DFT results

According to r²SCAN+rVV10, CdCr(BF4)2 (P-1) has a density of 3.27 g/cm³ and a cohesive energy of 4.69 eV/atom.

At the LDA level, rock-salt ScN (Fm-3m) (at 6 GPa) shows a density of states within about 0.2 eV of the Fermi level of 0.036 states/eV per atom.

At the PBEsol+U level, VO (P63/mmc) shows a strongest infrared line of 496 cm⁻¹, a strength of the strongest infrared line of 521 km/mol per formula unit, a strength per volume of all the infrared lines of 47.43 km/mol per Å³, a share of the strongest infrared line in the strength of all of 56 % and a highest vibration at Γ, without the longitudinal shift of 511 cm⁻¹.

According to r²SCAN+rVV10, chalcopyrite CdSiAs2 (I-42d) has a density of 5.09 g/cm³, an energy above competing phases of -48 meV/atom and a cohesive energy of 3.26 eV/atom. Measurements on it find a density of 5.117 g/cm³ (chalcopyrite, X-ray).

According to PET-OMAD-S (machine-learned potential), Hf2ZrC2N (P3m1) has an elastic constant C44 of 185.4 GPa, a Poisson's ratio (Hill average) of 0.218, a longitudinal speed of sound in a polycrystal of 6.378 km/s, a transverse speed of sound in a polycrystal of 3.830 km/s and an elastic Debye temperature of 549.3 K.

According to PBE, ZrVC2 (P4/mmm) has a density of states within about 0.2 eV of the Fermi level of 0.495 states/eV per atom and a mean Fermi velocity of 3.915 10⁵ m/s.

According to r²SCAN+rVV10, WO3 (Cmcm) has a density of 6.94 g/cm³, an energy above competing phases of 13 meV/atom and a cohesive energy of 6.55 eV/atom. Experiment gives WO3 (P21/c) a cohesive energy of 2439.8 kJ/mol (atomisation enthalpy at 298 K). Experiment gives WO3 (monoclinic, P21/c) a density of 7.2 g/cm³.

At the r²SCAN+U level, Mn2FeWO6 (P1) shows a density of 6.53 g/cm³ and an energy above competing phases of 33 meV/atom.

According to r²SCAN+rVV10, Tl2Zn3SeS4 (R3m) has a magnetic moment of 0.00 μB per atom.

At the LDA level, Na2Si3O7 (C2/c) (compare: mixture) shows a calculated band gap in LDA of 5.10 eV.

According to PBEsol, LiAuH2O2 (Pm) has a formation energy of -0.78 eV per atom.

According to PBEsol, AgCu2Sn (P-6m2) has a volume of 17.3 Å³ per atom.

According to r²SCAN, BeAs9 (P3m1) has a share of sunlight that a flat surface absorbs of 55 %, a plasmonic quality −ε1/ε2 at 633 nm of 0.00, a reflectance at 633 nm of 42 %, a transmittance of daylight through a film 10 nm thick of 28 %, a contrast of the reflectance between polarisations at 633 nm of 3 points and a mean ε2 of the transitions between bands from 800 to 2500 nm of 20.8.

According to r²SCAN+U, Cs2FeCrCl6 (C2/m) has a magnetic moment of 0.00 μB per atom.

According to Boltzmann transport with scattering in proportion to the density of states (r²SCAN's bands fitted to HSE06's, with spin-orbit coupling), Li4SrSb2 (R-3m) (temperature: 600, bands: hse06, doping: 20) has a Seebeck coefficient with 10²⁰ electrons per cm³ at 600 K, with scattering in proportion to the density of states of -163 μV/K and a Seebeck coefficient with 10²⁰ holes per cm³ at 600 K, with scattering in proportion to the density of states of 65 μV/K.

At the r²SCAN level, SrIn6Bi (P4/mmm) shows a share of sunlight that a flat surface absorbs of 17 %, a plasmonic quality −ε1/ε2 at 633 nm of 1.67, a reflectance at 633 nm of 84 % and a transmittance of daylight through a film 10 nm thick of 19 %.